Calculated properties

| Crystal | Symmetry | System | Theory | Remark | Result |
|---|---|---|---|---|---|
| Li3CeSb2 | P-3m1 | - | HSE | - | calculated smallest valence-to-conduction band separation at the same k-point 0.91 eV |
| Na3TcO5 | P3121 | - | HSE | - | calculated smallest valence-to-conduction band separation at the same k-point 3.06 eV; calculated electronic band gap E_g with SOC included 3.03 eV |
| Rb3Tb3TeS8 | R-3m | - | r2SCAN+rVV10 | 4f levels left out | calculated smallest valence-to-conduction band separation at the same k-point 2.23 eV; calculated electronic band gap E_g with SOC included 2.03 eV; calculated minimum direct band gap with spin-orbit coupling 2.16 eV |
| Ba6SrZr(BO3)6 | R-3 | - | HSE | - | calculated smallest valence-to-conduction band separation at the same k-point 5.93 eV; calculated electronic band gap E_g with SOC included 5.87 eV |
| Tl3CuBr6 | P21/c | - | HSE | - | calculated smallest valence-to-conduction band separation at the same k-point 0.42 eV |
| KNbO(P2O7) | P21/c | - | HSE | - | calculated smallest valence-to-conduction band separation at the same k-point 5.19 eV; calculated electronic band gap E_g with SOC included 5.19 eV |
| elpasolite Cs2NaYbCl6 | - | - | HSE | - | calculated smallest valence-to-conduction band separation at the same k-point 3.69 eV |
| Ti2VO5 | C2/c | - | r2SCAN+U | - | calculated smallest valence-to-conduction band separation at the same k-point 0.63 eV |
| CaMgAsCl | R-3m | - | HSE | - | calculated smallest valence-to-conduction band separation at the same k-point 3.28 eV; calculated electronic band gap E_g with SOC included 2.55 eV |
| AlCrTiO6 | P42nm | - | HSE | - | calculated smallest valence-to-conduction band separation at the same k-point 1.05 eV |
| FrPH2 | Pmmn | - | HSE | - | calculated smallest valence-to-conduction band separation at the same k-point 2.58 eV; calculated electronic band gap E_g with SOC included 2.57 eV; calculated minimum direct band gap with spin-orbit coupling 2.57 eV |
| rock-salt cesium fluoride | - | single point on the r2SCAN geometry | r2SCAN0 | - | calculated smallest valence-to-conduction band separation at the same k-point 8.57 eV |
| C14H18Br4GeN2 | C2/m | - | HSE | - | calculated smallest valence-to-conduction band separation at the same k-point 2.94 eV; calculated electronic band gap E_g with SOC included 2.93 eV |
| ZnAuF6 | R-3 | - | HSE | - | calculated smallest valence-to-conduction band separation at the same k-point 2.39 eV; calculated electronic band gap E_g with SOC included 2.10 eV |
| Ba4SbAsO | I4mm | - | GW (G₀W₀@r2SCAN) | - | calculated smallest valence-to-conduction band separation at the same k-point 1.54 eV; quasiparticle weight at the valence band maximum 0.76; renormalisation factor Z at the conduction-band minimum 0.78; calculated electronic band gap E_g with SOC included 1.41 eV; calculated minimum direct band gap with spin-orbit coupling 1.41 eV |
| Sr2AlUS6 | P21/c | - | HSE | - | calculated smallest valence-to-conduction band separation at the same k-point 2.40 eV |
| AlSbTe3 | P21/m | - | r2SCAN+rVV10 | - | calculated smallest valence-to-conduction band separation at the same k-point 0.13 eV; calculated electronic band gap E_g with SOC included 0.00 eV |
| Nd(OH)Se | P21/m | - | HSE | 4f levels left out | calculated smallest valence-to-conduction band separation at the same k-point 3.50 eV |